Simulation summary

When NdLi5B16O28 (P1) is calculated with a learned potential, quasi-harmonic to first order, at constant pressure, on a structure that the potential relaxed and DFT didn't, the heat capacity at constant pressure at 300 K by a learned potential is 650 J/(mol K).
When Na4MoRh6Sb6 (Im-3m) is calculated with a learned potential, quasi-harmonic to first order, at constant pressure, on a structure that the potential relaxed and DFT didn't, the heat capacity at constant pressure at 300 K by a learned potential is 408 J/(mol K).
When Cu8P (I4/mmm) is calculated with a learned potential, quasi-harmonic to first order, at constant pressure, on a structure that the potential relaxed and DFT didn't, the heat capacity at constant pressure at 300 K by a learned potential is 221.4 J/(mol K).
When Rh2MoNa3As3 (P21/m) is calculated with PET-OMAD, quasi-harmonic to first order, at constant pressure (on a structure that the potential relaxed and DFT didn't), the heat capacity at constant pressure at 300 K by a learned potential is 216.0 J/(mol K).
When MnMgB4 (Pbam) is calculated with a learned potential, quasi-harmonic to first order, at constant pressure, on a structure that the potential relaxed and DFT didn't, the heat capacity at constant pressure at 300 K by a learned potential is 95.4 J/(mol K).
We ran a learned potential, quasi-harmonic to first order, at constant pressure, on a structure that the potential relaxed and DFT didn't on Al2Pt3La5 (I213) and found that its heat capacity at constant pressure at 300 K by a learned potential is 245 J/(mol K).
When GdNaRb2Cl6 (P21/c) is calculated with PET-OMat, quasi-harmonic to first order, at constant pressure (on a structure that the potential relaxed and DFT didn't), the heat capacity at constant pressure at 300 K by a learned potential is 256 J/(mol K).
We ran a learned potential, quasi-harmonic to first order, at constant pressure, on a structure that the potential relaxed and DFT didn't on Mo3Te2Br2 (R3) and found that its heat capacity at constant pressure at 300 K by a learned potential is 164.5 J/(mol K).
When Pt6Li5P6 (Im-3m) is calculated with a learned potential, quasi-harmonic to first order, at constant pressure, on a structure that the potential relaxed and DFT didn't, the heat capacity at constant pressure at 300 K by a learned potential is 384 J/(mol K).
We ran PET-OMat, quasi-harmonic to first order, at constant pressure, on a structure that the potential relaxed and DFT didn't on antiperovskite InLa3O and found that its heat capacity at constant pressure at 300 K by a learned potential is 120.5 J/(mol K).
We ran a learned potential, quasi-harmonic to first order, at constant pressure, on a structure that the potential relaxed and DFT didn't on Ga4Ni3Si3 (Im-3m) and found that its heat capacity at constant pressure at 300 K by a learned potential is 239 J/(mol K).
We ran a learned potential, quasi-harmonic to first order, at constant pressure, on a structure that the potential relaxed and DFT didn't on In9Ho (Cmmm) and found that its heat capacity at constant pressure at 300 K by a learned potential is 260 J/(mol K).
We ran PET-OMat, quasi-harmonic to first order, at constant pressure (on a structure that the potential relaxed and DFT didn't) on tetragonal CrRbF3 perovskite (I4/mcm) and found that its heat capacity at constant pressure at 300 K by a learned potential is 122.0 J/(mol K).
When ZnHg2Li (Cmcm) is calculated with PET-OMAD, quasi-harmonic to first order, at constant pressure (on a structure that the potential relaxed and DFT didn't), the heat capacity at constant pressure at 300 K by a learned potential is 101.6 J/(mol K).
When MnBO3 (C2/c) is calculated with a learned potential, quasi-harmonic to first order, at constant pressure, on a structure that the potential relaxed and DFT didn't, the heat capacity at constant pressure at 300 K by a learned potential is 77.0 J/(mol K).
We ran PET-MAD, quasi-harmonic to first order, at constant pressure, on a structure that the potential relaxed and DFT didn't on W3Nb (Fm-3m) and found that its heat capacity at constant pressure at 300 K by a learned potential is 95.6 J/(mol K).
We ran a learned potential, quasi-harmonic to first order, at constant pressure, on a structure that the potential relaxed and DFT didn't on TbNi2Ge2 (P4/nmm) and found that its heat capacity at constant pressure at 300 K by a learned potential is 119.5 J/(mol K).
We ran a learned potential, quasi-harmonic to first order, at constant pressure, on a structure that the potential relaxed and DFT didn't on Zr5Os3N (P63/mcm) and found that its heat capacity at constant pressure at 300 K by a learned potential is 209.7 J/(mol K).
We ran a learned potential, quasi-harmonic to first order, at constant pressure, on a structure that the potential relaxed and DFT didn't on Tm2Cd4Zn3 (C2/m) and found that its heat capacity at constant pressure at 300 K by a learned potential is 226.8 J/(mol K).
When LaB2C4 (Cc) is calculated with a learned potential, quasi-harmonic to first order, at constant pressure, on a structure that the potential relaxed and DFT didn't, the heat capacity at constant pressure at 300 K by a learned potential is 83.3 J/(mol K).
We ran PET-OMAD, quasi-harmonic to first order, at constant pressure, on a structure that the potential relaxed and DFT didn't on LiCu2Zn3 (P-3m1) and found that its heat capacity at constant pressure at 300 K by a learned potential is 144.0 J/(mol K).
When NbGe2 (P6222) is calculated with a learned potential, quasi-harmonic to first order, at constant pressure, on a structure that the potential relaxed and DFT didn't, the heat capacity at constant pressure at 300 K by a learned potential is 71.1 J/(mol K).
When Pd2Cu3Zn4In (R-3m) is calculated with a learned potential, quasi-harmonic to first order, at constant pressure, on a structure that the potential relaxed and DFT didn't, the heat capacity at constant pressure at 300 K by a learned potential is 248 J/(mol K).
We ran a learned potential, quasi-harmonic to first order, at constant pressure, on a structure that the potential relaxed and DFT didn't on Ag4CuMg4Dy (P4mm) and found that its heat capacity at constant pressure at 300 K by a learned potential is 247 J/(mol K).